| Crystal | Symmetry | Case | Theory | Result |
|---|---|---|---|---|
| RuCuO4 | Pnc2, No. 30 | - | r2SCAN | atomic volume 10 Å³/atom |
| La2CuAlS5 | Cmc21 | at 600 K | r2SCAN | median group velocity v_g of the heat carriers in the direction of maximum thermal conductivity 1.7 km/s; κ-weighted median phonon lifetime for transport along the most conductive direction 2.0 ps |